Calculated properties

With DFT (r2SCAN), we obtain for cubic BaSrAlSbO6 (#216) a net magnetic moment of 0.00 μB per atom.
With PET-OMat-S+D3(BJ) (machine-learned potential), we obtain for tetragonal SrGaAlSe4 (#125) a volume of 26.1 Å³ per atom.
Calculations on a sheet of C3N2H4I (C2/m) (2 layers) with r²SCAN+D3(BJ) yield a cleavage energy of 0.28 J/m².
With hybrid DFT (HSE06), we obtain for cubic CuAlF4 (#215) (under 4 GPa pressure) a computed band gap of 2.81 eV.
With r²SCAN+rVV10, we obtain for monoclinic C10H6Br2Cl4CuN2 (#15) a quadrupole coupling size (N) of 2.52 MHz, a highest NQR line (N) of 2.06 MHz, a field gradient Vzz (Br) of 78.3 ×10²¹ V/m², a field gradient's asymmetry (Br) of 0.09, a quadrupole coupling size (Br) of 585 MHz and a highest NQR line (Br) of 293 MHz.
Calculations on orthorhombic dititanium carbide (#62) with DFT (r2SCAN) yield a volume of 13.2 Å³ per atom.
Calculations on a-Mg2Ta2O7 deposited on 4H-SiC with r²SCAN with hybrid band edges (remark: a learned potential made the glass) yield a hole barrier of 2.543 eV.
With DFT (r2SCAN), we obtain for the tetragonal BaMg2Ge2 (103) surface (#139) (Mg-terminated, with Ge beneath) a work function of 3.31 eV.